DFT results

| formula | symmetry | functional | cell volume (4 atoms) [Å³] |
|---|---|---|---|
| wurtzite InN | P63mc | PET-OMAD-S+D3(BJ) (machine-learned potential) | 60.91 |